Computed values

crystal	space group	method	result
RbSnSb	R3m	PBEsol	unit cell volume (hexagonal axes) 342.3 Å³; number of formula units Z 3; volume per atom 38.03 Å³
Li3GdH6	R-3	r2SCAN+rVV10	unit cell volume (hexagonal axes) 647.4 Å³; number of formula units Z 6
ZrGe2Si3N8	C2	PBEsol	unit cell volume 306.9 Å³; number of atoms in the cell 28; volume per atom 10.96 Å³
WMoO6	Amm2	rev-vdW-DF2	unit cell volume (16 atoms) 203.7 Å³
VIr3	P63/mmc	PBEsol	unit cell volume (8 atoms) 108.9 Å³; volume per atom 13.61 Å³
Ti2Au2AlGa	P-4m2	MS1	unit cell volume (6 atoms) 110.7 Å³; volume per atom 18.45 Å³
AuCl3	P21/c	PBE+D3	unit cell volume 426.7 Å³; number of formula units Z 4
CuSnO2	I4mm	r2SCAN	unit cell volume (8 atoms) 123.2 Å³